Calculated properties

crystal & symmetry & method & mean formation energy of a set of vacancies [eV] \\
\hline
HfZnAl$_{2}$ & P4/mmm & r2SCAN meta-GGA & 1.48 \\